Computed values

| Compound | Space group | Theory | Result |
|---|---|---|---|
| tetragonal CaAg2SnS4 | I-42m, no. 121 | r2SCAN+rVV10 | unit-cell volume 401.6 Å³; number of formula units Z 2 |
| trigonal Sr2CaSe3 | P-3m1, no. 164 | r²SCAN | unit cell volume 175.9 Å³; number of atoms in the cell 6; volume per atom 29.32 Å³ |
| Ti3Fe5RuSi2Ge | Cm | r²SCAN | unit cell volume (Z = 2) 283.1 Å³ |
| hexagonal CuSe | P63mc, no. 186 | r²SCAN | unit cell volume (Z = 2) 80.28 Å³ |
| tetragonal Y2Ni3RhGa4 | P-4m2, no. 115 | r²SCAN | unit cell volume (Z = 1) 163.3 Å³ |
| NaCl-type SnS | - | PBEsol | cell volume V (Z = 4) 188.9 Å³; volume per atom 23.61 Å³ |
| orthorhombic ScTiIr | Pnma, no. 62 | r²SCAN | unit cell volume (Z = 4) 217.8 Å³ |
| tetragonal TiGeO4 | P-421m, no. 113 | PBE | cell volume 123.6 Å³; number of atoms in the cell 12 |
| TlBaMg3V3O12 | Imma | r²SCAN | unit cell volume (80 atoms) 1072 Å³ |
| triclinic Ba4La3F17 | P1, no. 1 | r²SCAN | cell volume (Z = 2) 785.3 Å³; volume per atom 16.36 Å³ |
| D022 VNi3 | - | revTPSS | unit-cell volume 85.92 Å³; number of formula units Z 2 |
| tetragonal InAlSb2 | P-4m2, no. 115 | PBEsol | unit cell volume 126.6 Å³; number of atoms in the cell 4; volume per atom 31.64 Å³ |
| trigonal MgTiF6 | P-31c, no. 163 | SevenNet-0 (machine-learned potential) | unit-cell volume 211.9 Å³; number of formula units Z 2 |
| monoclinic MgZnGe2O6 | C2/c, no. 15 | PBEsol | unit-cell volume 443.5 Å³; number of formula units Z 4 |
| spinel CuFeRh4S8 | F-43m | r²SCAN | unit cell volume (Z = 4) 956.5 Å³ |
| monoclinic Zn3CoTaN4 | P21/c, no. 14 | r²SCAN | unit cell volume 460.8 Å³; number of atoms in the cell 36 |
| trigonal LaCoPoO6 | P312, no. 149 | PBEsol | unit cell volume (Z = 1) 121.5 Å³ |
| tetragonal TaCo4Al5 | P4/mmm, no. 123 | r²SCAN | volume of the conventional unit cell 123.8 Å³; number of atoms in the cell 10; volume per atom 12.38 Å³ |
| rhombohedral Ga5N3P2 | R3m, no. 160 | HSE06 | unit cell volume (hexagonal axes) 439.7 Å³; number of atoms in the cell 30 |
| Sc3SbTe3 | P-3 | r2SCAN+rVV10 | unit cell volume 1194 Å³; number of atoms in the cell 42; volume per atom 28.43 Å³ |
| Ti3ZnIn2 | P4/mmm | r²SCAN | cell volume V (6 atoms) 106.2 Å³ |
| vacancy-ordered double perovskite Cs2TiCl6 | - | BEEF-vdW | volume of the unit cell (36 atoms) 1201 Å³ |
| orthorhombic PbSn3O8 | Immm, no. 71 | r2SCAN+rVV10 | conventional cell volume (Z = 2) 298.8 Å³; volume per atom 12.45 Å³ |
| monoclinic CoRuP4 | P2/m, no. 10 | r²SCAN | volume of the conventional unit cell (Z = 1) 82.62 Å³ |
| AgAlSeTe | Cc | LDA | volume of the conventional unit cell 415.6 Å³; number of atoms in the cell 16 |
| GeC | R3m | PBEsol | unit cell volume (hexagonal axes, 48 atoms) 570.0 Å³ |
| UIrSn | P-62m | r²SCAN | volume of the conventional unit cell (9 atoms) 193.2 Å³; volume per atom 21.47 Å³ |
| AlGaP2 | P-4m2 | revPBE | unit cell volume 85.82 Å³; number of formula units Z 1 |
| rhombohedral HfTiC2 | R-3m, no. 166 | r²SCAN | unit cell volume (hexagonal axes) 136.1 Å³; number of atoms in the cell 12; volume per atom 11.34 Å³ |
| TiTaO4 | Cmc21 | SevenNet-l3i5 (machine-learned potential) | unit cell volume 302.7 Å³; number of formula units Z 4 |
| orthorhombic SrZn2F7 | Cmmm, no. 65 | r²SCAN | conventional cell volume 491.2 Å³; number of formula units Z 4; volume per atom 12.28 Å³ |
| NbRu4Al3 | Pmmm | MS1 | unit-cell volume (Z = 1) 111.4 Å³ |